Simulation summary

a photovoltaic cell's simulation (drift-diffusion, with HSE06's gap and AMSET on r2SCAN's bands) run on half-Heusler TiPdSn in F-43m finished: power conversion efficiency under 638 nm laser illumination = 7.6 %, PV cell fill factor under monochromatic laser light at 638 nm = 59 %, Isc per watt of incident laser power at 638 nm = 514 mA/W, Voc under 638 nm laser irradiation = 0.25 V